crystal & case & theory & remark & electron barrier change due to interface doping, Φ$_{Bn}$(doped) − Φ$_{Bn}$(clean) [eV] \\
\hline
substitutional Al on the Ge/Si site at the PtSi(110)/Si$_{0.5}$Ge$_{0.5}$(111) interface & incorporated dose: 1.25x10^14 at/cm2 & HSE06 & the Fermi level reaches a band edge; an idealized interface; the same calculation in r2SCAN failed its lab check & -0.02 \\